First-principles data

Hg2TcO4 (I-42m) was studied in r2SCAN+rVV10, where its enthalpy of formation equals -1.00 eV atom⁻¹. MgMnV5O12 (P1) was studied in r2SCAN+U, where its enthalpy of formation equals -2.44 eV atom⁻¹. Within r2SCAN+rVV10, CsTlSnS$_3$ (P-1) is found to have an enthalpy of formation of -0.83 eV atom⁻¹. Within r²SCAN, Ba$_2$Zr$_7$O$_{16}$ (R-3) is found to have an enthalpy of formation of -3.65 eV atom⁻¹. ZnGa$_2$Se$_2$Te$_2$ (P1) was studied in PBEsol, where its enthalpy of formation equals -0.46 eV atom⁻¹. Cs2HAuI6 (I4/mmm) was studied in MS-PBEl (remark: doubtful: it includes the strain energy of another functional's geometry), where its enthalpy of formation equals -0.74 eV atom⁻¹. Ru$_2$B$_3$ (P6$_3$/mmc) was studied in SCAN+rVV10, where its enthalpy of formation equals -0.35 eV atom⁻¹. Within HSE06+D3, WMo3Se8 (P-6m2) is found to have an enthalpy of formation of -0.73 eV atom⁻¹. Ge$_6$Si$_5$C$_5$ (Cm) was studied in WC (remark: doubtful: it includes the strain energy of another functional's geometry), where its enthalpy of formation equals 0.48 eV atom⁻¹. BaAg2SnS3Se (P1) was studied in PBEsol+D3(BJ) (remark: doubtful: it includes the strain energy of another functional's geometry), where its enthalpy of formation equals -0.83 eV atom⁻¹. Within r²SCAN, CsPm(SeO$_4$)$_2$ (P-3) is found to have an enthalpy of formation of -1.67 eV atom⁻¹. BaLaAuTe$_2$Se (Cmcm) was studied in r2SCAN+rVV10, where its enthalpy of formation equals -1.62 eV atom⁻¹. HgCd$_2$SSe$_2$ (P3m1) was studied in LDA, where its enthalpy of formation equals -0.47 eV atom⁻¹. HfMnIrRh (F-43m) was studied in SOGGA11, where its enthalpy of formation equals -0.68 eV atom⁻¹. Sr$_2$C (Fm-3m) was studied in r²SCAN, where its enthalpy of formation equals 0.52 eV atom⁻¹. Within AM05, Cr$_2$P (Pnma) (remark: doubtful: it includes the strain energy of another functional's geometry) is found to have an enthalpy of formation of -0.44 eV atom⁻¹. Within r2SCAN+rVV10, Ba2SmInSe5 (Cmc21) is found to have an enthalpy of formation of -1.94 eV atom⁻¹. Ba$_2$AgAs (Fm-3m) was studied in r2SCAN+rVV10, where its enthalpy of formation equals -0.87 eV atom⁻¹. Within r2SCAN+rVV10, SnPTe3 (Pc) is found to have an enthalpy of formation of -0.04 eV atom⁻¹. Ba$_4$ZnSi$_3$ (Pmm2) was studied in r²SCAN, where its enthalpy of formation equals -0.43 eV atom⁻¹. MgGa$_2$SnO$_6$ (P-3m1) was studied in r2SCAN+rVV10 (remark: doubtful: it includes the strain energy of another functional's geometry), where its enthalpy of formation equals -2.17 eV atom⁻¹. Within r²SCAN, WTiZrSnS8 (P-1) is found to have an enthalpy of formation of -1.06 eV atom⁻¹. Within r2SCAN+U, Fe$_6$OF$_{11}$ (P1) is found to have an enthalpy of formation of -2.44 eV atom⁻¹. Within r²SCAN, Mg$_2$Ga$_2$O$_5$ (P6$_3$/mmc) is found to have an enthalpy of formation of -2.43 eV atom⁻¹. Within HSE06, ZrPtS$_3$Te (P3m1) (remark: doubtful: it includes the strain energy of another functional's geometry) is found to have an enthalpy of formation of -0.88 eV atom⁻¹. Experimentally, Tl2S (anti-CdI2 type) has a formation enthalpy of -97 kJ/mol. Within vdW-DF3-opt2, carlinite (Tl$_2$S) is found to have an enthalpy of formation of -0.36 eV atom⁻¹. Within AM05, TaNi$_5$ (F-43m) (remark: doubtful: it includes the strain energy of another functional's geometry) is found to have an enthalpy of formation of -0.25 eV atom⁻¹. Measurements on InF3 (R-3c) find a formation enthalpy of -1189.9 kJ/mol, or -3.0831 eV/atom (298 K). InF$_3$ (R-3c) was studied in HSEsol, where its enthalpy of formation equals -2.67 eV atom⁻¹. thortveitite-type Cr$_2$P$_2$O$_7$ was studied in r2SCAN+U, where its enthalpy of formation equals -2.33 eV atom⁻¹. CaFeC (P4/nmm) was studied in HSE06 (remark: doubtful: it includes the strain energy of another functional's geometry), where its enthalpy of formation equals 0.41 eV atom⁻¹. Within MACE-MPA-0 (machine-learned potential), TiMnIrPt (Pmmm) is found to have an enthalpy of formation of -0.69 eV atom⁻¹. Within r2SCAN+rVV10, RbPtPaTe$_3$ (Cmcm) is found to have an enthalpy of formation of -1.01 eV atom⁻¹.